Formula & Space group & Functional & Remark & Result \\
\hline
Mn$_{3}$FeTiN$_{4}$ & Cmm2 & r²SCAN & - & cell volume 208.4 Å³; number of atoms in the cell 18; volume per atom 11.58 Å³ \\
M'-LuTaO4 & P2/c & r²SCAN & - & cell volume (12 atoms) 142.7 Å³ \\
ordered Mg$_{0.5}$Zn$_{0.5}$O & Pm & GGA-PBEsol & - & unit cell volume (12 atoms) 142.0 Å³; volume per atom 11.83 Å³ \\
Ti$_{2}$Pt$_{2}$TlSb & I$\bar{4}$2d & r²SCAN & - & unit cell volume (Z = 4) 481.2 Å³ \\
V$_{6}$Mo$_{3}$AlZn$_{2}$ & Immm & BEEF-vdW & - & cell volume (24 atoms) 343.0 Å³ \\
Sn$_{2}$Ge$_{5}$Pb & R3m & optB88-vdW & - & volume of the unit cell (hexagonal axes, 24 atoms) 712.4 Å³ \\
WRuSi & F-43m & r2SCAN+rVV10 & - & cell volume (Z = 4) 194.1 Å³ \\
ScBa2Cu3O7 & Pmmm & GGA-PBE & - & volume of the unit cell 173.1 Å³; number of formula units Z 1; volume per atom 13.31 Å³ \\
Ti3VSi2Ge2 & Pmmm & PET-MAD-S 1.6 (machine-learned potential) & - & unit cell volume (Z = 1) 118.5 Å³ \\
ordered Nb$_{0.5}$Ta$_{0.5}$Mo$_{2}$ & Cmm2 & r²SCAN & - & unit cell volume 195.9 Å³; number of atoms in the cell 12; volume per atom 16.32 Å³ \\
NH$_{4}$PBr$_{4}$ & P$\bar{1}$ & r2SCAN+D4 & - & unit-cell volume (20 atoms) 419.2 Å³ \\
Mg$_{5}$MnPt$_{6}$ & Immm & PET-OMat-S (machine-learned potential) & - & unit-cell volume (Z = 2) 376.9 Å³ \\
ScMgPt & Fddd & GGA-PBE & - & cell volume 961.4 Å³; number of formula units Z 16 \\
Mo4Ni2C & Fd-3m & r²SCAN & - & unit-cell volume 1418 Å³; number of atoms in the cell 112 \\
NbTa$_{2}$C$_{3}$ & P$\bar{3}$m1 & MACE-MPA-0 (machine-learned potential) & - & volume of the conventional unit cell 67.64 Å³; number of formula units Z 1 \\
Tl2Ba3I8 & C2 & r²SCAN & - & unit-cell volume 1166 Å³; number of atoms in the cell 26 \\
Na2MgHg3 & P63/mmc & r²SCAN & - & cell volume V 296.5 Å³; number of atoms in the cell 12 \\
ScCsSe2 & R-3m & r²SCAN & - & unit cell volume (hexagonal axes) 351.4 Å³; number of formula units Z 3; volume per atom 29.28 Å³ \\
Tl2NpF6 & Cmcm & r2SCAN+U & - & unit cell volume 627.8 Å³; number of atoms in the cell 36 \\
Y$_{5}$HfZn$_{6}$ & Immm & r²SCAN & - & unit cell volume (Z = 2) 518.8 Å³; volume per atom 21.62 Å³ \\
Y$_{2}$BiTe$_{3}$ & P$\bar{4}$m2 & r2SCAN+rVV10 & - & cell volume (6 atoms) 175.9 Å³ \\
CrGe & P2$_{1}$3 & r²SCAN & - & unit-cell volume 117.4 Å³; number of formula units Z 4 \\
Fe$_{5}$Al$_{4}$ & I4/mmm & r²SCAN & - & unit-cell volume (Z = 2) 232.7 Å³ \\
Ta2Co3Cu & R-3m & HSE12 & - & unit cell volume (hexagonal axes, Z = 3) 226.8 Å³ \\
CuCrHfSe$_{4}$ & P2/m & SCAN & - & cell volume (Z = 2) 286.1 Å³; volume per atom 20.44 Å³ \\
SrTi$_{3}$O$_{6}$ & P4/mmm & MACE-MPA-0 (machine-learned potential) & - & unit-cell volume (10 atoms) 119.2 Å³; volume per atom 11.92 Å³ \\
rock-salt HfN & Fm-3m & LDA & - & cell volume 88.95 Å³; number of atoms in the cell 8; volume per atom 11.12 Å³ \\
AuAg2 & Immm & GGA-PBEsol & - & cell volume (Z = 2) 100.2 Å³; volume per atom 16.70 Å³ \\
Cd$_{2}$Mg$_{2}$ZnTe$_{5}$ & R3m & SevenNet-0 (machine-learned potential) & - & volume of the conventional unit cell (hexagonal axes) 1026 Å³; number of formula units Z 3 \\
ErCuO$_{3}$ & R$\bar{3}$c & GGA-PBEsol & not the ground state & volume of the unit cell (hexagonal axes) 312.0 Å³; number of formula units Z 6; volume per atom 10.40 Å³ \\
ZnHfO3 & Pnma & MACE-MPA-0 (machine-learned potential) & - & conventional cell volume (Z = 4) 231.3 Å³; volume per atom 11.57 Å³ \\
B3 CaTe & - & optB88-vdW & - & volume of the conventional unit cell 351.1 Å³; number of formula units Z 4 \\